Computed values

Crystal & Symmetry & System & Method & Remark & Result \\
\hline
Ga₂O₃ & Pbcn, #60 & S_O defect, site 8d at 0.15 0.39 0.4 & DD-RSH-CAM & further charges may be stable & (4+/2+) transition level above the valence band 2.52 eV; (4+/2+) transition level below the conduction band 2.92 eV; (2+/0) transition level above the valence band 2.69 eV; (2+/0) transition level below the conduction band 2.75 eV \\
Ga₂CoRu & Fm3̄m, #225 & V_Ga× defect, 32-atom cell, from the pure elements & DFT (r2SCAN) & doubtful & formation energy E_f 2.90 eV \\